Computed values

Q: What does r2SCAN meta-GGA give for BaIrNiZn [R3m, #160]?
A: The volume of the conventional unit cell (hexagonal axes) is 262.0 Å³ and the number of atoms in the cell is 12.

Q: What does HSE06 hybrid DFT give for MgSc2ZrO6 [R3, #146]?
A: The unit cell volume (hexagonal axes) is 349.7 Å³ and the number of atoms in the cell is 30.